DFT results

[r2SCAN+rVV10] triclinic C2H8Br3CuNO(011) surface (P-1), outermost layer Cu, subsurface OH, from the bulk band edges: valence band maximum below the vacuum level = 6.54 eV
[N12-SX] HgZnSeTe (Pmn21), (110) surface, 7.7 Å film (remark: doubtful: this k-mesh is coarse for a metal): valence band maximum below the vacuum level = 5.72 eV
[HSE06] monoclinic silica(110) surface (Cc), outermost layer O, subsurface Si, from the bulk band edges: valence band maximum below the vacuum level = 10.70 eV; vs experimental value: SiO2 (amorphous): surface ionisation energy 9.4 eV
[r²SCAN] HfO2 (Pca21), (100) surface, ending in O over O and Hf, from the bulk band edges: valence band maximum below the vacuum level = 7.99 eV
[PBEsol] tetragonal Hg2SnSiAs4(100) surface (I-4), d_slab = 6.0 Å: valence band maximum below the vacuum level = 5.01 eV
[HSE06] trigonal NiMn(SeO4)2(0001) surface (P-3m1), outermost layer O, subsurface half a plane of Mn and Se, from the bulk band edges: valence band maximum below the vacuum level = 7.63 eV
[r²SCAN] AlSiO3 (P-31m), (10-10) surface: valence band maximum below the vacuum level = 6.10 eV
[r2SCAN+U+rVV10] orthorhombic (NH4)2VOF4(010) surface (Pna2_1), outermost layer H, subsurface H (out of NH2), NH (out of NH2) and F, from the bulk band edges: valence band maximum below the vacuum level = 4.38 eV
[HSE06] orthorhombic ordered Sn0.5Ge0.5Se(010) surface (Pmc2_1), outermost layer Sn, subsurface 2 Se, from the bulk band edges: valence band maximum below the vacuum level = 4.63 eV
[r²SCAN] monoclinic Ba2Sn(100) surface (C2/m): valence band maximum below the vacuum level = 2.01 eV
[HSE06] monoclinic Ca4SiN4(001) surface (P2_1/c), outermost layer Ca, subsurface N, from the bulk band edges: valence band maximum below the vacuum level = 2.27 eV
[HSE06] cubic Zn4P6N12Te(110) surface (I-43m), outermost layer half a plane of P, subsurface 2 N, from the bulk band edges: valence band maximum below the vacuum level = 7.54 eV